Computed values

Formula	Symmetry	Theory	Result
Ca2RhCuH6	Fm-3m	r2SCAN meta-GGA	unit cell volume 381.2 Å³; number of atoms in the cell 40; volume per atom 9.530 Å³
Li5Sn2	R-3m	MACE-MPA-0 (machine-learned potential)	unit cell volume (hexagonal axes, Z = 3) 379.1 Å³; volume per atom 18.05 Å³
PbClF	F-43m	r2SCAN meta-GGA	unit cell volume 280.9 Å³; number of atoms in the cell 12
Hg2SeTe	P3m1	DFT (PBE)	unit cell volume 135.4 Å³; number of formula units Z 1; volume per atom 33.85 Å³
Mn3Sb	Pm-3m	DFT (PBE)	unit cell volume 55.33 Å³; number of atoms in the cell 4
CaCu5-type LaNi5	P6/mmm	MACE-MPA-0 (machine-learned potential)	unit cell volume 86.27 Å³; number of atoms in the cell 6; volume per atom 14.38 Å³
RbLiThO3	Cmcm	r2SCAN meta-GGA	unit cell volume (Z = 4) 417.4 Å³
AlB2-type HoB2	-	AM05	unit cell volume 34.77 Å³; number of formula units Z 1; volume per atom 11.59 Å³